Computed values

DFT (PBEsol) run on Br2 Cl3 I1 Rb2 S1 [Fmm2, #42] finished: unit cell volume = 1091 Å³, number of atoms in the cell = 36
DFT (PBEsol) run on Bi1 Na3 S4 [I-42m, #121] finished: volume of the unit cell = 471.6 Å³, number of atoms in the cell = 16, volume per atom = 29.47 Å³
DFT (PBEsol) run on Ga1 Mg2 O6 V1 [R3, #146] finished: unit-cell volume (hexagonal axes, Z = 3) = 298.6 Å³
DFT (r2SCAN) run on Bi1 La1 O6 Sn2 [R-3, #148] finished: volume of the conventional unit cell (hexagonal axes) = 500.3 Å³, number of atoms in the cell = 30
N12 run on Ag2 Au1 In1 [P4/mmm, #123] finished: cell volume V = 74.00 Å³, number of formula units Z = 1
DFT (PBE) run on CsCl-type LiAg [Pm-3m, #221] finished: conventional cell volume = 32.07 Å³, number of atoms in the cell = 2
hybrid DFT (HSE06) run on Cs1 Nb1 O6 W1 [Imma, #74] finished: unit cell volume (Z = 4) = 557.6 Å³
SevenNet-l3i5 (machine-learned potential) run on Ag3 Bi1 [Pm-3m, #221] finished: volume of the unit cell = 84.66 Å³, number of formula units Z = 1
PET-OMat-S (machine-learned potential) run on Mg1 Pd1 Pr1 Pt1 [P6_3mc, #186] finished: cell volume = 170.3 Å³, number of formula units Z = 2, volume per atom = 21.28 Å³
DFT (PBE) run on As3 Ga2 In4 Sb3 [Cm, #8] finished: conventional cell volume (Z = 2) = 740.4 Å³
DFT (r2SCAN) run on Zn2STe [R3m] finished: unit cell volume (hexagonal axes) = 284.7 Å³, number of atoms in the cell = 12, volume per atom = 23.72 Å³
DFT (r2SCAN) run on ZnAlAsTe [P-421m] finished: unit cell volume (Z = 4) = 409.6 Å³, volume per atom = 25.60 Å³
DFT (PBEsol) run on Au1 Cl1 I2 K4 [P2/m, #10] finished: cell volume V = 303.8 Å³, number of atoms in the cell = 8
hybrid DFT (HSE06) run on Hf1 Ni4 Zr1 [F-43m, #216] finished: unit cell volume = 328.2 Å³, number of atoms in the cell = 24
DFT (r2SCAN) run on Rh2 Sn1 V1 [Fm-3m, #225] finished: conventional cell volume = 246.7 Å³, number of atoms in the cell = 16
DFT (PBEsol) run on anatase hafnium(IV) oxide finished: conventional cell volume (Z = 4) = 167.1 Å³, volume per atom = 13.92 Å³
MACE-MPA-0+D3(BJ) (machine-learned potential) run on beta-YPS finished: volume of the unit cell (22 atoms) = 290.7 Å³
PET-OMAD-S (machine-learned potential) run on Al1 In1 N2 [Pmc2_1, #26] finished: cell volume V = 102.2 Å³, number of formula units Z = 2
DFT (PBEsol) run on Ca1 Mg1 O6 Sn2 [Imm2, #44] finished: unit cell volume = 239.4 Å³, number of atoms in the cell = 20
DFT (r2SCAN) run on Mn3FeBC3 [Pm] finished: cell volume V (8 atoms) = 69.93 Å³
DFT (r2SCAN) run on Ba1 Bi1 [P6_3/mmc, #194] finished: cell volume V (Z = 2) = 181.9 Å³, volume per atom = 45.47 Å³
r2SCAN+rVV10 run on Ba3Pd2Sb3 [Cmcm] finished: unit cell volume (32 atoms) = 1008 Å³
DFT (r2SCAN) run on Lu1 O6 Y3 [P3m1, #156] finished: conventional cell volume (10 atoms) = 133.2 Å³
DFT (r2SCAN) run on Ba2 Br1 In1 O3 [P4/nmm, #129] finished: cell volume = 283.5 Å³, number of atoms in the cell = 14